WC predicts that Co2HfV in #123 (remark: doubtful: it includes the strain energy of another functional's geometry) has an E_mix (ref. CoV and CoHf, both Pm-3m) of 73.20 meV per atom.